With r2SCAN, we obtain for U (Cmcm) a volume of the unit cell (4 atoms) of 78.40 Å³. Calculations on MoAlSb (I4mm) with TM yield a conventional cell volume of 100.6 Å³ and a number of formula units Z of 2. Calculations on tetragonal Sr2HfZrO6 (No. 127) with LDA yield a cell volume V of 264.2 Å³ and a number of formula units Z of 2. With r2SCAN, we obtain for Zn7Al (P-6m2) a unit cell volume of 119.6 Å³ and a number of atoms in the cell of 8. Calculations on Ca3Al2N4 (P212121) with r2SCAN yield a cell volume V (72 atoms) of 980.6 Å³. Calculations on BaSrZr2O6 (Amm2) with PBEsol yield a unit cell volume of 287.9 Å³ and a number of atoms in the cell of 20. With r2SCAN, we obtain for CsTi4Cu2Bi2 (P4/mmm) a cell volume of 219.6 Å³ and a number of atoms in the cell of 9. With PBEsol, we obtain for Sn2SiGeO8 (Pmmm) a volume of the conventional unit cell of 126.1 Å³ and a number of formula units Z of 1. With r2SCAN, we obtain for tetragonal Zr2InAl (No. 123) a volume of the conventional unit cell of 82.28 Å³ and a number of formula units Z of 1. With PBE+U, we obtain for K3NaCr2F12 (P-4m2) a conventional cell volume of 283.7 Å³, a number of formula units Z of 1 and a volume per atom of 15.76 Å³. Calculations on C15 CsBi2 with r²SCAN+D4 yield a unit cell volume of 924.2 Å³ and a number of atoms in the cell of 24. Calculations on cubic NbFe4Pd (No. 216) with HISS yield a cell volume of 332.9 Å³, a number of formula units Z of 4 and a volume per atom of 13.87 Å³. Calculations on monoclinic Ge2Sn3C3 (No. 6) with PBEsol yield a unit-cell volume (8 atoms) of 141.5 Å³. Calculations on ScTi4Rh5 (P4/mmm) with r2SCAN yield a cell volume V (Z = 1) of 151.4 Å³ and a volume per atom of 15.14 Å³. Calculations on InGaS2Te (Cc) with PBEsol yield a cell volume of 554.1 Å³, a number of formula units Z of 4 and a volume per atom of 27.70 Å³. Calculations on monoclinic GaAl5As2P4 (No. 8) with GFN1-xTB (tight binding) yield a unit cell volume of 418.1 Å³ and a number of atoms in the cell of 24. Calculations on HfWC (P3m1) with revPBE yield a unit cell volume of 43.02 Å³ and a number of atoms in the cell of 3. With HSE06, we obtain for rhombohedral ordered KBr0.5I0.5 (No. 166) a volume of the unit cell (hexagonal axes, 12 atoms) of 493.9 Å³. Calculations on tetragonal Sr2B (No. 139) with r2SCAN yield a cell volume of 1356 Å³ and a number of formula units Z of 12. Calculations on Sr2ZnNAs (P21/m) with r2SCAN yield a unit cell volume (Z = 2) of 226.8 Å³. Calculations on Ta3Nb8SbO28F4 (Cmmm) with HSE06 yield a cell volume V of 1051 Å³ and a number of formula units Z of 2. Calculations on Zr2AuN (Cmcm) with r2SCAN yield a volume of the unit cell (16 atoms) of 256.5 Å³. With r²SCAN+U, we obtain for NiTeO4 (P21/c) a volume of the unit cell (12 atoms) of 132.2 Å³. Calculations on monoclinic Ba9La2S12 (No. 12) with r²SCAN+rVV10 yield a volume of the unit cell of 1489 Å³ and a number of atoms in the cell of 46. With PET-OMat-S (machine-learned potential), we obtain for monoclinic Ca3NiCu (No. 11) a volume of the unit cell (Z = 2) of 253.7 Å³. Calculations on hexagonal VCrIr3Ni3 (No. 187) with r2SCAN yield a volume of the unit cell of 100.7 Å³ and a number of formula units Z of 1. With PET-OMAD-S (machine-learned potential), we obtain for rhombohedral Ga3AlSb4 (No. 160) a conventional cell volume (hexagonal axes) of 687.9 Å³, a number of formula units Z of 3 and a volume per atom of 28.66 Å³. Calculations on PtAlO4 (I41md) with r2SCAN yield a volume of the unit cell of 236.6 Å³ and a number of atoms in the cell of 24. With r2SCAN, we obtain for LiMg2Ni2Sb2 (R3m) a unit-cell volume (hexagonal axes, 21 atoms) of 384.5 Å³. Calculations on Ni4InSb (Cmcm) with r2SCAN yield a volume of the unit cell (Z = 4) of 336.7 Å³ and a volume per atom of 14.03 Å³. Calculations on triclinic AgHg7As16 (No. 1) with r²SCAN+rVV10 yield a cell volume V of 618.5 Å³ and a number of atoms in the cell of 24. With PET-OMAD-S (machine-learned potential), we obtain for CuAl7 (P4/mmm) a unit cell volume (Z = 1) of 123.1 Å³ and a volume per atom of 15.39 Å³.